Simulation summary

Compound; Space group; Theory; Result
La₂Au₆Zn intermetallic; P3̄m1; PBEsol; "unit cell volume 187.4 Å³; number of atoms in the cell 9"
Ba2ZrSnO6; Fm-3m; PBE; conventional cell volume (40 atoms) 592.7 Å³